First-principles data

Compound, Symmetry, Case, Theory, Result
YRhTeO₆, "P3̄1c, No. 163", at 300 K, r²SCAN, frequency below which heat is carried in 100 nm grains (50%) 97 cm-1; frequency below which heat is carried in 100 nm grains (90%) 232 cm-1
Cs₂Cu₂ThS₄, "Pnnm, No. 58", -, HSE, volume 31.2 Å³ per atom
HfZrCTe, "P6̄m2, No. 187", -, r²SCAN, field gradient Vzz (Hf) 9.14 ×10²¹ V/m²; field gradient's asymmetry (Hf) 0.00; quadrupole coupling size (Hf) 745 MHz; highest NQR line (Hf) 160 MHz; field gradient Vzz (Zr) 2.75 ×10²¹ V/m²; field gradient's asymmetry (Zr) 0.00
CuZnHgBS₄, "I4̄, No. 82", -, PET-OMAD-S (machine-learned potential), lowest optical phonon at the zone centre (negative if imaginary) 52.49 cm⁻¹
RbNa2BO3, Pmmn, "interstitial Na, in the growth that favours it most", r2SCAN with HSE06 band edges, formation energy with Fermi level at valence band top (charge +1) -1.29 eV; formation energy with Fermi level at valence band top (charge 0) 3.41 eV
CoSb₂F₈, "C2/m, No. 12", -, HSE, sizes of the largest moments within atomic spheres (Co) 2.63 μB
Ba₄BiTe₂Br, "I4/mmm, No. 139", -, r2SCAN+rVV10, field gradient Vzz (Bi) -9.28 ×10²¹ V/m²; field gradient's asymmetry (Bi) 0.00; quadrupole coupling size (Bi) 94.7 MHz; highest NQR line (Bi) 15.8 MHz; field gradient Vzz (Te) 0.93 ×10²¹ V/m²; field gradient's asymmetry (Te) 0.00
Hf₄InC₂Se, "P6̄m2, No. 187", -, r²SCAN, field gradient Vzz (In) -26.4 ×10²¹ V/m²; field gradient's asymmetry (In) 0.00; quadrupole coupling size (In) 492 MHz; highest NQR line (In) 82.0 MHz; field gradient Vzz (C) 0.22 ×10²¹ V/m²; field gradient's asymmetry (C) 0.00